At the LDA level, a selenium substitutional on vanadium (4-fold site) in β-O5V2 (1 out of 8) shows a net spin moment of the cell of 0.990 μB and a largest spin moment on one atom of 0.093 μB.